| crystal | space group | case | functional | result |
|---|---|---|---|---|
| AlZnAuLi3As3 | C222_1, #20 | (310) slab | r2SCAN | surface energy γ 0.6 J m⁻² |
| Mg4In4Ga | I4/mmm | - | r2SCAN | CIELAB lightness L* 95; CIE a* -1; CIE b* -1; chroma C* 1 |
| Co7Al12 | P-1 | - | r2SCAN | cell volume per atom 13 Å³ per atom |
| MgPdSi2 | P21/m | - | r2SCAN | ε″ (interband, 3 eV) 19; ε″ (interband, 5 eV) 7.7 |